{"formula": "Co7Rh", "sg": "Fm-3m", "xc": "r2SCAN", "DOS(EF) [per eV per atom]": 0.72}